Q: What does r2SCAN+SOC give for Au3AgCu2 (space group P4/mmm, tetragonal)?
A: The unit cell volume (6 atoms) is 92.28 Å³ and the volume per atom is 15.38 Å³.

Q: What does GGA-PBEsol give for ordered In0.6Ga0.4P0.4As0.6 (space group Cm, monoclinic)?
A: The unit cell volume (20 atoms) is 494.4 Å³.

Q: What does AM05 give for ZrTaNb (space group I4mm, tetragonal)?
A: The unit cell volume is 114.5 Å³ and the number of formula units Z is 2.

Q: What does PET-OMAD-S (machine-learned potential) give for KLi6BiO6 (space group R-3m, rhombohedral)?
A: The unit cell volume (hexagonal axes, Z = 3) is 446.5 Å³.